{"compound": "tetragonal perovskite TiSnO3", "space_group": "P4mm", "system": "(100) surface, TiO2-terminated, with SnO beneath and, on the other side, SnO-terminated, with TiO2 beneath", "method": "r2SCAN", "mean specific surface energy [J m-2]": 0.74, "mean direction-averaged surface stress (tensile positive) [N/m]": 1.7}
{"compound": "monoclinic CaGa4", "space_group": "C2/m", "system": "(001) surface, Ca-terminated, with Ga beneath and, on the other side, Ga-terminated, with 2 Ga beneath", "method": "r2SCAN", "mean specific surface energy [J m-2]": 0.95, "mean direction-averaged surface stress (tensile positive) [N/m]": -0.3}
{"compound": "orthorhombic Co3Pt5", "space_group": "Cmmm", "system": "(110) surface, terminated by half a plane of CoPt, with CoPt and CoPt beneath and, on the other side, terminated by half a plane of CoPt, with 2 Pt beneath", "method": "r2SCAN", "mean specific surface energy [J m-2]": 2.10, "mean direction-averaged surface stress (tensile positive) [N/m]": 2.5}
{"compound": "Mg5Al7O16", "space_group": "P2/m", "system": "(100) surface, ending in half a plane of O over MgAl, 2 O and Mg2Al2O4 and, on the other side, ending in half a plane of O over Mg2Al2O4, 2 O, 2 Al, 2 O, Mg2Al2O4, 2 O and MgAl", "method": "r2SCAN", "mean specific surface energy [J m-2]": 1.94, "mean direction-averaged surface stress (tensile positive) [N/m]": -0.5}